Calculated properties

formula, symmetry, theory, volume of the conventional unit cell [Å³], number of atoms in the cell
In2GaSb3, Imm2, PET-OMAD-S (machine-learned potential), 389.5, 12